DFT results

Within HSE06, Suzuki-type Li6MgBr8 (Fm-3m) is found to have a calculated lowest direct bandgap of 6.01 eV.
Within HSE06, NaTmP₂O₇ (No. 5) (remark: 4f levels left out) is found to have a calculated lowest direct bandgap of 7.62 eV.
Within G0W0 from r2SCAN, plus r2SCAN's shift by spin-orbit coupling, NaGe₃P₃ (No. 26) (r²SCAN-relaxed geometry) is found to have a calculated lowest direct bandgap of 2.28 eV.
Within HSE06, strontium silver tantalum sulfide (SrAgTaS₄) (No. 11) is found to have a calculated lowest direct bandgap of 3.15 eV, a calculated E_g^SOC of 2.86 eV and a calculated E_g^dir (with SOC) of 3.13 eV.
BaSr4Zn2TiN6 (P4/nmm) was studied in HSE06, where its calculated lowest direct bandgap equals 1.60 eV.
Within r2SCAN+rVV10, LaTeI (Pmmn) is found to have a calculated lowest direct bandgap of 2.25 eV and a calculated E_g^SOC of 2.01 eV.
Within HSE06, ordered Ba₃Sb₀.₅AsP₀.₅ (No. 14) is found to have a calculated lowest direct bandgap of 1.36 eV, a calculated E_g^SOC of 1.31 eV and a calculated E_g^dir (with SOC) of 1.33 eV.
Within r2SCAN+rVV10, Na₂TlAsS₄ (No. 31) is found to have a calculated lowest direct bandgap of 2.07 eV and a calculated E_g^SOC of 1.81 eV.